DFT results

Formula  Symmetry  measured  Functional  Result
CsAu<sub>2</sub>Sb  P4/nmm, #129  -  r2SCAN+rVV10  density 8.05 g/cm3; energy relative to the most stable decomposition products 87 meV per atom; crystal binding energy relative to isolated atoms 3.12 eV atom⁻¹
LiCaNiF<sub>6</sub>  C2/c, #15  -  r2SCAN+U  density 3.41 g/cm3; energy relative to the most stable decomposition products 12 meV per atom
U4Ge2C3  P4/mmm  -  DFT-PBE  density 12.38 g/cm3; crystal binding energy relative to isolated atoms 6.36 eV atom⁻¹; density of states at the Fermi level 1.501 per eV per atom
KCu<sub>6</sub>Sn<sub>2</sub>  P4/mmm, #123  -  DFT-r2SCAN  density 6.67 g/cm3; energy relative to the most stable decomposition products 93 meV per atom; crystal binding energy relative to isolated atoms 3.41 eV atom⁻¹; density of states at the Fermi level 0.49 per eV per atom
HgF2  I-4m2  HgF2 (Fm-3m): cohesive energy 2.25 eV per atom (heats of formation)  DFT-r2SCAN  density 8.70 g/cm3; energy relative to the most stable decomposition products 179 meV per atom; crystal binding energy relative to isolated atoms 2.17 eV atom⁻¹
CaPoO<sub>3</sub>  P6<sub>3</sub>, #173  -  DFT-r2SCAN  density 5.19 g/cm3; energy relative to the most stable decomposition products 100 meV per atom; crystal binding energy relative to isolated atoms 4.46 eV atom⁻¹
HfSn2O6  P42/mnm  -  DFT-r2SCAN  density 7.69 g/cm3; energy relative to the most stable decomposition products 34 meV per atom; crystal binding energy relative to isolated atoms 5.80 eV atom⁻¹
Pa2IrAs  R-3m  -  DFT-r2SCAN  density 12.78 g/cm3; energy relative to the most stable decomposition products 96 meV per atom; crystal binding energy relative to isolated atoms 6.68 eV atom⁻¹; density of states at the Fermi level 1.24 per eV per atom
RuNbN2  P-6m2  -  DFT-PBEsol  density 8.952 g/cm3; mean nearest-neighbour (NN) spacing 2.166 Å; unit-cell parameter a 2.918 Å; length of lattice vector c 5.584 Å; mean Ru-site bond distance (CN = 6) 2.234 Å
WBe2C2  P-3m1  -  DFT-r2SCAN  density 9.16 g/cm3; crystal binding energy relative to isolated atoms 6.22 eV atom⁻¹; density of states at the Fermi level 0.196 per eV per atom
Nd<sub>4</sub>O<sub>5</sub>(O<sub>2</sub>)<sub>2</sub>  C2/m, #12  -  r2SCAN+rVV10  density 6.27 g/cm3; energy relative to the most stable decomposition products 147 meV per atom
NbTc  P4/nmm, #129  -  DFT-r2SCAN  density 9.85 g/cm3; energy relative to the most stable decomposition products 262 meV per atom; crystal binding energy relative to isolated atoms 6.51 eV atom⁻¹; density of states at the Fermi level 0.73 per eV per atom
Ni<sub>3</sub>Se<sub>2</sub>S<sub>4</sub>  P2<sub>1</sub>/c, #14  -  DFT-r2SCAN  density 4.63 g/cm3; energy relative to the most stable decomposition products 96 meV per atom; crystal binding energy relative to isolated atoms 3.72 eV atom⁻¹
ThAsF  P4/nmm, #129  -  DFT-r2SCAN  density 9.06 g/cm3; energy relative to the most stable decomposition products 110 meV per atom; crystal binding energy relative to isolated atoms 5.86 eV atom⁻¹; density of states at the Fermi level 0.05 per eV per atom
Al<sub>2</sub>(HPO<sub>4</sub>)(H<sub>2</sub>PO<sub>4</sub>)(PO<sub>4</sub>)  P1, #1  -  DFT-r2SCAN  density 2.11 g/cm3; energy relative to the most stable decomposition products 23 meV per atom; crystal binding energy relative to isolated atoms 5.27 eV atom⁻¹
In<sub>3</sub>PAs<sub>2</sub>  Imm2, #44  -  DFT-PBEsol  density 5.334 g/cm3; mean nearest-neighbour (NN) spacing 2.578 Å; unit-cell parameter a 4.256 Å; lattice parameter b 12.77 Å; length of lattice vector c 6.017 Å; average bond length from P to its 4 closest atoms 2.558 Å